Calculated properties

## InSr₃O in P6₃/mmc
r²SCAN results
unit-cell volume: 291.7 Å³
number of formula units Z: 2
volume per atom: 29.17 Å³

## C15 Pt₂Na in Fd-3m
PBE results
unit cell volume (24 atoms): 435.3 Å³
volume per atom: 18.14 Å³

## HoB₂ (holmium diboride) in P6/mmm
BLYP results
unit cell volume (3 atoms): 36.78 Å³

## Ni₂LiAs₂ in I4/mmm
AM05 results
cell volume: 149.6 Å³
number of formula units Z: 2
volume per atom: 14.96 Å³

## Sb₃Se₂ in C2/m
r²SCAN results
unit cell volume: 285.5 Å³
number of formula units Z: 2
volume per atom: 28.55 Å³

## ordered Hf₂.₅Ti₀.₅MoN₄ in P2/m
PET-OMat-S (machine-learned potential) results
cell volume: 177.1 Å³
number of atoms in the cell: 16
volume per atom: 11.07 Å³

## C₂₀H₁₆N₄O₁₆Yb₂ in P-1
r²SCAN+rVV10 results
unit cell volume: 559.1 Å³
number of atoms in the cell: 58

## Ga₂AgLiSe₄ in I-42m
BEEF-vdW results
cell volume V: 402.1 Å³
number of formula units Z: 2

## LuGeS in P4/nmm
r²SCAN results
unit cell volume (6 atoms): 118.1 Å³

## Cs2Na2PdSn4 in C2/c
PBE results
cell volume: 1398 Å³
number of atoms in the cell: 36

## Zn₄S₃Se in Cm
r²SCAN results
unit cell volume: 324.8 Å³
number of formula units Z: 2

## GaAu₄Eu₂Ge₃ in P-4m2
r²SCAN results
unit-cell volume: 207.2 Å³
number of atoms in the cell: 10

## Pt₄Ni₃ in R3
r²SCAN results
cell volume V (hexagonal axes): 285.2 Å³
number of formula units Z: 3

## Rb3Ac2AuS4 in P21/m
r²SCAN results
unit cell volume: 692.8 Å³
number of atoms in the cell: 20
volume per atom: 34.64 Å³

## GeSb₂Te₄ (GST124) in R3m
optB88-vdW results
volume of the conventional unit cell (hexagonal axes): 686.1 Å³
number of formula units Z: 3

## La2MnIr3As4 in P-4m2
PBEsol results
volume of the conventional unit cell (Z = 1): 184.3 Å³

## CsNaO2 in C2/c
r²SCAN results
cell volume V: 328.3 Å³
number of formula units Z: 4

## CH₈N₄O₄S in P-1
r²SCAN+rVV10 results
unit-cell volume: 303.5 Å³
number of atoms in the cell: 36

## NiPdPtRu in Pmmm
vdW-DF-cx results
volume of the conventional unit cell (Z = 1): 54.11 Å³

## YInO₃ (yttrium indium oxide) in R3c
PBEsol results
cell volume V (hexagonal axes, Z = 6): 404.8 Å³

## Ni₄VHf₃ in P4/mmm
MACE-MPA-0 (machine-learned potential) results
cell volume: 121.2 Å³
number of formula units Z: 1

## AlAg₂BO₄ in I-4
r²SCAN results
conventional cell volume (16 atoms): 173.8 Å³

## HfSeTe in P3m1
r²SCAN+D3(BJ) results
volume of the unit cell (9 atoms): 251.6 Å³
volume per atom: 27.95 Å³

## Li₂SiSeS₄ in Pnma
r²SCAN results
conventional cell volume (32 atoms): 729.6 Å³

## ZrTiGe2Si2 in F222
PET-OMat-S (machine-learned potential) results
cell volume V (24 atoms): 394.8 Å³
volume per atom: 16.45 Å³

## NiPdSi in F-43m
LDA results
cell volume V (12 atoms): 164.7 Å³

## PtPd₆Li in Fm-3m
r²SCAN results
unit cell volume: 467.2 Å³
number of atoms in the cell: 32

## La₈Sr in I4/mmm
r²SCAN results
cell volume (Z = 2): 696.1 Å³

## Na₆CS in P-6m2
PBEsol results
unit cell volume (8 atoms): 168.7 Å³

## La2HgO2S2 in P42/nmc
r²SCAN results
unit cell volume (Z = 2): 290.8 Å³

## HgC₁₂F₂₃ in P-1
rev-vdW-DF2 results
unit cell volume: 977.8 Å³
number of atoms in the cell: 72
volume per atom: 13.58 Å³

## ZrBaPI in R3m
MS0 results
cell volume (hexagonal axes, 12 atoms): 355.0 Å³
volume per atom: 29.58 Å³